Simulation summary

r2SCAN meta-GGA predicts that a film of amorphous Al0.5Si0.5O1.27N0.32 on single-layer MoSe2 (remark: a learned potential made the glass; this method failed its lab check) has an insulator density of 2.522 g/cm³ and an ε∞ of the gate dielectric of 2.599.

r2SCAN meta-GGA gives a film of amorphous Hf0.7Ca0.3O1.7 on GaN (remark: a learned potential made the glass) an insulator density of 7.23 g/cm³ and an ε∞ of the gate dielectric of 3.72.

r2SCAN meta-GGA predicts that a film of amorphous Nb0.6Zr0.4O2.3 on 4H-SiC (remark: a learned potential made the glass) has an insulator density of 4.06 g/cm³ and an ε∞ of the gate dielectric of 3.93.

r2SCAN meta-GGA gives amorphous Si0.6Tb0.4O1.8 on monolayer WS2 (remark: a learned potential made the glass; this method failed its lab check) an insulator density of 4.572 g/cm³ and an ε∞ of the gate dielectric of 2.786.

r2SCAN meta-GGA gives amorphous Ta0.6La0.4O1.8N0.2 on Si (remark: a learned potential made the glass; this method failed its lab check) an insulator density of 7.011 g/cm³ and an ε∞ of the gate dielectric of 4.185.

r2SCAN meta-GGA gives amorphous Sc0.6La0.4O1.5 on monolayer MoS2 (remark: a learned potential made the glass; this method failed its lab check) an insulator density of 4.844 g/cm³ and an ε∞ of the gate dielectric of 4.187.

r2SCAN meta-GGA gives amorphous Be0.5Si0.5O1.29N0.14 on Si (remark: a learned potential made the glass; this method failed its lab check) an insulator density of 2.327 g/cm³ and an ε∞ of the gate dielectric of 2.439.

r2SCAN meta-GGA predicts that amorphous B0.9Si0.1O1.55 on Ge7Sn (remark: a learned potential made the glass; this method failed its lab check) has an insulator density of 1.567 g/cm³ and an ε∞ of the gate dielectric of 1.916.

r2SCAN meta-GGA gives a film of amorphous La0.7Zr0.3ON0.43 on 4H-SiC (remark: a learned potential made the glass) an insulator density of 5.67 g/cm³ and an ε∞ of the gate dielectric of 4.91.